DFT results

Compound & Space group & Case & Method & Remark & Result & experimental value \\
\hline
CaSnN2 & I-42d, #122 & - & DFT (r2SCAN) & - & volume 15.8 Å³ per atom & - \\
FeNi4Cu3 & I4/mmm, #139 & - & DFT (r2SCAN) & - & formation energy 0.02 eV per atom & - \\
BaSi2 & P4332 & +2.4% biaxial strain in the (001) plane, other dimensions held & SOGGA & - & lowest optical phonon at the zone centre (negative if imaginary) 52.44 cm⁻¹ & - \\
FrNaF2 & P4/nmm, #129 & - & DFT (r2SCAN) & - & electron mass (in the ab plane) 0.39 m_e; electron mass (along c) 0.41 m_e & - \\
SrMg11Rh & C2/m, #12 & - & DFT (r2SCAN) & - & interband ε2 (0.5 eV) 136; interband ε2 (0.75 eV) 73; interband ε2 (1 eV) 40; interband ε2 (1.25 eV) 27; interband ε2 (1.5 eV) 22; interband ε2 (2 eV) 14 & - \\
Pb2HoAl3O8 & Pn-3m, #224 & - & DFT (r2SCAN) & - & bulk over shear modulus 2.08; longitudinal sound speed 5.37 km/s; transverse sound speed 2.91 km/s; mean sound speed 3.24 km/s; Debye temperature 392 K; minimum lattice thermal conductivity 1.0 W/(m K) & - \\
Sm2US5 & Pnma, #62 & - & DFT (r2SCAN) & - & rms displacement along one axis at 0 K (Sm) 0.035 Å; rms displacement along one axis at 0 K (U) 0.030 Å; rms displacement along one axis at 0 K (S) 0.051 Å & - \\
Co(0001) (P63/mmc)/BN(0001) (P63/mmc) interface & - & - & r2SCAN+rVV10 & - & shortest distance across 2.15 Å; interface dipole 1.53 eV & - \\
Y5Ru2Sb & I4/mcm, #140 & - & DFT (r2SCAN) & - & nearest neighbours (Y–Ru) 2.88 Å; nearest neighbours (Y–Sb) 3.30 Å & - \\
GaAlS2 & I4/mcm, #140 & - & DFT (r2SCAN) & - & density 3.170 g/cm³; mean distance to the nearest neighbour 2.433 Å; lattice constant a 7.556 Å; lattice constant c 5.901 Å; mean distance from the S site to its 2 nearest neighbours 2.261 Å & - \\
ZrRuSi & P-62m & +3.6% shear strain between [1-100] and [0001] & DFT (PBEsol) & - & calculated band gap 0.00 eV & unstrained ZrRuSi (Fe2P type, P-62m): band gap 0 eV (a metal, no gap) \\
Sc3GaN4 & I4/mmm & at 2.5 GPa & DFT (r2SCAN) & - & volume 10.9 Å³ per atom & - \\
NbRu(111) (P4/mmm)/MgNb2O6(100) (Pbcn) interface & - & - & r2SCAN+rVV10 & - & shortest distance across 2.09 Å; interface dipole 1.41 eV & - \\
VNbCN & C2/m & at 3 GPa & DFT (r2SCAN) & - & calculated band gap 0.00 eV & - \\
Mn2Co3Au3 & Pmmm, #47 & - & MACE-MPA-0 (machine-learned potential) & - & volume 14.4 Å³ per atom & - \\
Mo2C(10-10) & P-31m, #162 & outermost layer Mo2C, subsurface Mo2C & DFT (r2SCAN) & - & mean surface energy 3.15 J/m²; mean tensile surface stress averaged over directions 1.4 N/m & - \\
CaHgMo2O8 & I-4, #82 & - & an optimally tuned hybrid (PBE-based, with a spin-orbit correction) & - & calculated excess of the least direct gap over the band gap, by the optimally tuned hybrid 0.05 eV & - \\
Ra4Ba2Hf5TiO18 & Amm2, #38 & - & DD-r2SCANH with spin-orbit coupling & - & calculated band gap 5.44 eV & - \\
HfZn2 & P-62m, #189 & - & DFT (r2SCAN) & - & plasma frequency 1.85 eV; rms Fermi velocity 3.61 ×10⁵ m/s; resistivity times mean free path 54.7 ×10⁻¹⁶ Ω m²; lowest plasma frequency 1.41 eV; highest plasma frequency 2.51 eV; resistivity times mean free path along best axis 32.0 ×10⁻¹⁶ Ω m² & - \\
Mg2ZnGa & P21/m, #11 & - & DFT (r2SCAN) & - & mean Bader basin volume (Mg) 7.1 Å³; mean Bader basin volume (Zn) 28.1 Å³; mean Bader basin volume (Ga) 31.3 Å³ & - \\
Ba2CaAuO6 & Fm-3m & - & DFT (r2SCAN) & - & states at the Fermi level per eV per atom of its element (Ba 5d) 0.10; states at the Fermi level per eV per atom of its element (Ca 3d) 0.025; states at the Fermi level per eV per atom of its element (Au 5d) 0.96; states at the Fermi level per eV per atom of its element (O 2p) 1.17 & - \\
MgZr3Co4 & R-3m, #166 & - & DFT (r2SCAN) & metallic, and in good metals electrons carry most of the heat & bulk over shear modulus 1.76; longitudinal sound speed 5.65 km/s; transverse sound speed 3.21 km/s; mean sound speed 3.57 km/s; Debye temperature 425 K; minimum lattice thermal conductivity 1.1 W/(m K) & - \\
YIn5AlN7 & R3m, #160 & +1% biaxial strain in the (0001) plane & DFT (r2SCAN) & - & strain normal to the (0001) plane -0.499 % & - \\
La2FeGaO6(0 0 1) & P21/c, #14 & slab: large & the study of adsorption in HSE06+D4 (starting from r2SCAN's structures) & - & adsorption energy of OH by HSE06+D4 0.268 eV & - \\